Calculated properties

[GGA-PBEsol] LiGaC (space group P63/mmc): compression modulus = 79 GPa